Calculated properties

- Pd3Au3Zn2Al4 (P1): r2SCAN meta-GGA unit cell volume (Z = 1) 181.3 Å³
- Hf2ZrWC4 (C2/m): DFT (PBE) unit cell volume (Z = 2) 191.4 Å³, volume per atom 11.96 Å³
- ordered Ti0.5Hf0.5Si (Pmmm): SCAN cell volume V 63.50 Å³, number of atoms in the cell 4
- LaCr9Si4 (I4/mcm): DFT (PBE) unit-cell volume (56 atoms) 767.2 Å³
- Si7Ge3CSn3 (Cm): PET-MAD-S 1.6 (machine-learned potential) conventional cell volume (Z = 2) 609.9 Å³, volume per atom 21.78 Å³
- Au2N2C2SO (Pm): rev-vdW-DF2 conventional cell volume (8 atoms) 142.6 Å³, volume per atom 17.82 Å³
- InGaAs2 (I-42d): r2SCAN+rVV10 cell volume 403.0 Å³, number of formula units Z 4
- AgGa5Se8 (P1): r2SCAN+rVV10 unit cell volume (Z = 1) 342.0 Å³, volume per atom 24.43 Å³
- LiCuO2 (I41/amd): r2SCAN meta-GGA cell volume (32 atoms) 293.1 Å³, volume per atom 9.160 Å³
- Ca2ZrTiO6 (Pmm2): DFT (PBE) unit cell volume 138.2 Å³, number of formula units Z 1
- IrCo2CuAl4 (R-3m): MACE-MPA-0 (machine-learned potential) cell volume V (hexagonal axes, Z = 3) 300.3 Å³
- GdHf3Ti7AsO24 (P1): r2SCAN meta-GGA conventional cell volume (Z = 1) 416.2 Å³
- Zr2PdSi2 (C2/m): BEEF-vdW volume of the conventional unit cell 171.9 Å³, number of formula units Z 2
- SrIr4Zn8 (I4/mmm): r2SCAN meta-GGA unit-cell volume (26 atoms) 414.4 Å³
- Ba2Cu2HfSeS4 (C2/m): SOGGA unit cell volume 433.3 Å³, number of formula units Z 2
- Ba3SrCu2O6 (C2): r2SCAN meta-GGA conventional cell volume 395.6 Å³, number of atoms in the cell 24